Computed values

With HSE06, we obtain for the Ca_{Y}-Al_{Y} complex in cubic yttria (remark: shallow levels aren't counted) a minimum stable defect charge q of -1 e. Calculations on the P_{Ge}-Hf_{Ge} complex in α-quartz germania with HSE06 (remark: the host may rearrange around Hf_Ge–P_Ge(-1); shallow levels aren't counted) yield a minimum stable defect charge q of -1 e. With HSE06, we obtain for the V_{P}-O_{P} complex in zinc-blende indium(III) phosphide (space group F-43m, #216) (remark: the host may rearrange around O_P–v_P(0); shallow levels aren't counted) a minimum stable defect charge q of 0 e. With HSE06, we obtain for Ba on Hf's site next to Mg on Hf's site in monoclinic HfO2 (space group P21/c) (remark: shallow levels aren't counted) a minimum stable defect charge q of -4 e. Calculations on Si on C's site next to Sn on C's site in C (space group Fd-3m) with HSE06 (remark: Si_C–Sn_C(-2) may not be converged; shallow levels aren't counted) yield a minimum stable defect charge q of -2 e.